Computed values

Crystal; Space group; Functional; Clamped-ion permittivity ε∞ computed with the r2SCAN functional
VKCl₆; #148; DFT (r2SCAN); 5.50
SnRb₂Br₂F₂; #62; DFT (r2SCAN); 2.94
BeCuSi₃As₅; #1; DFT (r2SCAN); 12.60
Al₃O₃N; #166; DFT (r2SCAN); 3.38
Nowotny–Juza lithium zinc phosphide; -; DFT (r2SCAN); 8.75
LBO (lithium triborate); -; DFT (r2SCAN); 2.56
HfYOF₅; #26; DFT (r2SCAN); 2.99
SnWO₄ (tin tungstate); #52; DFT (r2SCAN); 6.39
cubic indium germanate; -; DFT (r2SCAN); 4.29
BeSiB₂O₆; #43; DFT (r2SCAN); 2.90
Li₂C₂N₈·2H₂O; #2; DFT (r2SCAN); 2.50
GaCu₂BS₄; #82; DFT (r2SCAN); 7.51
ScSbO3; R3m; DFT (r2SCAN); 4.36
Bi₉LiSi₆O₂₆; #143; DFT (r2SCAN); 4.38
Ge₃P₄; #215; DFT (r2SCAN); 14.06
SnZrMg₂O₆; #146; DFT (r2SCAN); 3.74
GaPtSe₃; #164; DFT (r2SCAN); 13.08
SnW2O8; P2/c; DFT (r2SCAN); 4.35
TlPd₂Fe₆LaSb₂₄; #3; DFT (r2SCAN); 31.72
AsPO5; P212121; DFT (r2SCAN); 3.08
calcite-type InBO3; R-3c; DFT (r2SCAN); 3.42